Computed values

Hf3Rh2Zn3 [P-62m] by DFT-r2SCAN → field gradient Vzz (Hf) 22.6 ×10²¹ V/m², field gradient's asymmetry (Hf) 0.38, quadrupole coupling size (Hf) 1839 MHz, highest NQR line (Hf) 388 MHz, field gradient Vzz (Rh) 9.73 ×10²¹ V/m², field gradient's asymmetry (Rh) 0.00
L10 NiCu by DFT-r2SCAN → field gradient Vzz (Ni) -1.82 ×10²¹ V/m², field gradient's asymmetry (Ni) 0.00, quadrupole coupling size (Ni) 7.15 MHz, highest NQR line (Ni) 3.57 MHz, field gradient Vzz (Cu) -0.76 ×10²¹ V/m², field gradient's asymmetry (Cu) 0.00
La2 O4 Sr1 [Cmcm, no. 63] by DFT-r2SCAN → field gradient Vzz (Sr) 7.06 ×10²¹ V/m², field gradient's asymmetry (Sr) 0.86, quadrupole coupling size (Sr) 52.0 MHz, highest NQR line (Sr) 8.13 MHz, field gradient Vzz (La) -13.8 ×10²¹ V/m², field gradient's asymmetry (La) 0.75
Au3 Pd1 [I4/mmm, no. 139] by DFT-r2SCAN → field gradient Vzz (Pd) -0.53 ×10²¹ V/m², field gradient's asymmetry (Pd) 0.00, quadrupole coupling size (Pd) 8.52 MHz, highest NQR line (Pd) 2.56 MHz
AuH3SBr3 [Pc] by r²SCAN+rVV10 → field gradient Vzz (S) -13.0 ×10²¹ V/m², field gradient's asymmetry (S) 0.25, quadrupole coupling size (S) 21.8 MHz, highest NQR line (S) 11.0 MHz
RbLaPtO3 [C2/m] by DFT-r2SCAN → field gradient Vzz (Rb) -3.81 ×10²¹ V/m², field gradient's asymmetry (Rb) 0.04, quadrupole coupling size (Rb) 12.3 MHz, highest NQR line (Rb) 6.15 MHz, field gradient Vzz (La) -6.76 ×10²¹ V/m², field gradient's asymmetry (La) 0.75
Ag1 Cu2 Pd2 Y1 [Imm2, no. 44] by DFT-r2SCAN → field gradient Vzz (Cu) -5.71 ×10²¹ V/m², field gradient's asymmetry (Cu) 0.35, quadrupole coupling size (Cu) 30.4 MHz, highest NQR line (Cu) 15.5 MHz, field gradient Vzz (Ag) -2.73 ×10²¹ V/m², field gradient's asymmetry (Ag) 0.61
Ni4 Y1 Zn1 [Cmmm, no. 65] by DFT-r2SCAN → field gradient Vzz (Y) 7.71 ×10²¹ V/m², field gradient's asymmetry (Y) 0.45, field gradient Vzz (Zn) -6.23 ×10²¹ V/m², field gradient's asymmetry (Zn) 0.98, quadrupole coupling size (Zn) 18.4 MHz, highest NQR line (Zn) 4.88 MHz
Ba8 P1 Pt3 [R-3m, no. 166] by r²SCAN+rVV10 → field gradient Vzz (P) 1.24 ×10²¹ V/m², field gradient's asymmetry (P) 0.00
B2 Nb1 Ru5 Sc2 [P4/mbm, no. 127] by DFT-r2SCAN → field gradient Vzz (Sc) 2.08 ×10²¹ V/m², field gradient's asymmetry (Sc) 0.67, quadrupole coupling size (Sc) 11.1 MHz, highest NQR line (Sc) 2.26 MHz, field gradient Vzz (Nb) -4.32 ×10²¹ V/m², field gradient's asymmetry (Nb) 0.00
Ge1 Sr2 Zn5 [Cmcm, no. 63] by DFT-r2SCAN → field gradient Vzz (Ge) -5.84 ×10²¹ V/m², field gradient's asymmetry (Ge) 0.05, quadrupole coupling size (Ge) 27.7 MHz, highest NQR line (Ge) 4.61 MHz
Pt9 Sb1 Sn2 [P4/mmm, no. 123] by DFT-r2SCAN → field gradient Vzz (Sb) 1.56 ×10²¹ V/m², field gradient's asymmetry (Sb) 0.00, quadrupole coupling size (Sb) 20.5 MHz, highest NQR line (Sb) 6.15 MHz
Ba1 Ge4 La1 Ni2 [Amm2, no. 38] by DFT-r2SCAN → field gradient Vzz (Ba) -2.58 ×10²¹ V/m², field gradient's asymmetry (Ba) 0.60, quadrupole coupling size (Ba) 14.7 MHz, highest NQR line (Ba) 7.79 MHz, field gradient Vzz (La) -3.27 ×10²¹ V/m², field gradient's asymmetry (La) 0.60
Cr1 F3 H3 N1 [Aem2, no. 39] by r²SCAN+U+rVV10 → field gradient Vzz (Cr) -5.96 ×10²¹ V/m², field gradient's asymmetry (Cr) 0.03, quadrupole coupling size (Cr) 21.6 MHz, highest NQR line (Cr) 10.8 MHz, field gradient Vzz (N) -4.17 ×10²¹ V/m², field gradient's asymmetry (N) 0.01
Cd1 Cl2 Eu1 H2 O2 [P3m1, no. 156] by DFT-r2SCAN → field gradient Vzz (Eu) 13.0 ×10²¹ V/m², field gradient's asymmetry (Eu) 0.00, quadrupole coupling size (Eu) 283 MHz, highest NQR line (Eu) 84.9 MHz, field gradient Vzz (Cd) 10.0 ×10²¹ V/m², field gradient's asymmetry (Cd) 0.00
B2 Hf2 In1 [Cmmm, no. 65] by DFT-r2SCAN → field gradient Vzz (Hf) 14.2 ×10²¹ V/m², field gradient's asymmetry (Hf) 0.57, quadrupole coupling size (Hf) 1155 MHz, highest NQR line (Hf) 239 MHz, field gradient Vzz (In) -4.59 ×10²¹ V/m², field gradient's asymmetry (In) 0.52
MnRh2Zn6 [C2/m] by DFT-r2SCAN → field gradient Vzz (Mn) 5.23 ×10²¹ V/m², field gradient's asymmetry (Mn) 0.03, quadrupole coupling size (Mn) 41.7 MHz, highest NQR line (Mn) 12.5 MHz, field gradient Vzz (Rh) -2.80 ×10²¹ V/m², field gradient's asymmetry (Rh) 0.87
Ba2 P1 Pt6 Zn1 [R-3m, no. 166] by DFT-r2SCAN → field gradient Vzz (Ba) -6.71 ×10²¹ V/m², field gradient's asymmetry (Ba) 0.00, quadrupole coupling size (Ba) 38.3 MHz, highest NQR line (Ba) 19.1 MHz, field gradient Vzz (Zn) -9.52 ×10²¹ V/m², field gradient's asymmetry (Zn) 0.00
Hf2 Mn1 Zn1 [P4/mmm, no. 123] by DFT-r2SCAN → field gradient Vzz (Hf) 4.12 ×10²¹ V/m², field gradient's asymmetry (Hf) 0.00, quadrupole coupling size (Hf) 336 MHz, highest NQR line (Hf) 72.0 MHz, field gradient Vzz (Mn) 2.37 ×10²¹ V/m², field gradient's asymmetry (Mn) 0.00
SrCdAsF [P4/nmm] by DFT-r2SCAN → field gradient Vzz (As) 3.98 ×10²¹ V/m², field gradient's asymmetry (As) 0.00, quadrupole coupling size (As) 29.9 MHz, highest NQR line (As) 15.0 MHz, field gradient Vzz (F) -0.56 ×10²¹ V/m², field gradient's asymmetry (F) 0.00
Cu2 O3 [Fdd2, no. 43] by DFT-r2SCAN → field gradient Vzz (Cu) -13.0 ×10²¹ V/m², field gradient's asymmetry (Cu) 0.11, quadrupole coupling size (Cu) 69.0 MHz, highest NQR line (Cu) 34.6 MHz
Mn1 Ni1 O7 P2 [C2, no. 5] by r²SCAN+U → field gradient Vzz (Ni) 1.17 ×10²¹ V/m², field gradient's asymmetry (Ni) 0.49, quadrupole coupling size (Ni) 4.59 MHz, highest NQR line (Ni) 2.38 MHz, field gradient Vzz (Mn) 7.13 ×10²¹ V/m², field gradient's asymmetry (Mn) 0.25
Cm$_2$Cu$_2$I [P-6m2, no. 187] by r²SCAN+rVV10 → field gradient Vzz (I) 9.22 ×10²¹ V/m², field gradient's asymmetry (I) 0.02, quadrupole coupling size (I) 153 MHz, highest NQR line (I) 46.0 MHz
P2 Pu1 Zn2 [P-3m1, no. 164] by DFT-r2SCAN → field gradient Vzz (Zn) 0.09 ×10²¹ V/m², field gradient's asymmetry (Zn) 0.00, quadrupole coupling size (Zn) 0.267 MHz, highest NQR line (Zn) 0.080 MHz, field gradient Vzz (P) -0.90 ×10²¹ V/m², field gradient's asymmetry (P) 0.00
O6 Te1 Y2 [P2$_1$2$_1$2$_1$, no. 19] by DFT-r2SCAN → field gradient Vzz (Te) -4.12 ×10²¹ V/m², field gradient's asymmetry (Te) 0.58
Na2PuO4 [Pbam] by r²SCAN+U → field gradient Vzz (Na) -0.65 ×10²¹ V/m², field gradient's asymmetry (Na) 0.48, quadrupole coupling size (Na) 1.65 MHz, highest NQR line (Na) 0.854 MHz
K4 O4 Ru1 [I4/m, no. 87] by DFT-r2SCAN → field gradient Vzz (K) 2.64 ×10²¹ V/m², field gradient's asymmetry (K) 0.18, quadrupole coupling size (K) 3.84 MHz, highest NQR line (K) 1.93 MHz, field gradient Vzz (Ru) 0.72 ×10²¹ V/m², field gradient's asymmetry (Ru) 0.00
Co4 Ga1 Ti5 [P4/mmm, no. 123] by DFT-r2SCAN → field gradient Vzz (Ga) -3.54 ×10²¹ V/m², field gradient's asymmetry (Ga) 0.00, quadrupole coupling size (Ga) 14.7 MHz, highest NQR line (Ga) 7.33 MHz
C1 Fe1 In1 Mn2 [P4/mmm, no. 123] by DFT-r2SCAN → field gradient Vzz (Mn) -9.20 ×10²¹ V/m², field gradient's asymmetry (Mn) 0.09, quadrupole coupling size (Mn) 73.4 MHz, highest NQR line (Mn) 22.0 MHz, field gradient Vzz (Fe) -6.81 ×10²¹ V/m², field gradient's asymmetry (Fe) 0.15
Mo2 Ni1 Rh1 [Pmmn, no. 59] by DFT-r2SCAN → field gradient Vzz (Mo) -5.53 ×10²¹ V/m², field gradient's asymmetry (Mo) 0.59, quadrupole coupling size (Mo) 2.94 MHz, highest NQR line (Mo) 0.833 MHz, field gradient Vzz (Ni) 0.91 ×10²¹ V/m², field gradient's asymmetry (Ni) 0.18
Fe3CoPt12 [P4/mmm] by DFT-r2SCAN → field gradient Vzz (Co) -2.45 ×10²¹ V/m², quadrupole coupling size (Co) 24.8 MHz, highest NQR line (Co) 5.30 MHz
In2 Mg1 Ni2 [P2$_1$/m, no. 11] by DFT-r2SCAN → field gradient Vzz (Mg) 2.72 ×10²¹ V/m², field gradient's asymmetry (Mg) 0.11, quadrupole coupling size (Mg) 13.1 MHz, highest NQR line (Mg) 3.92 MHz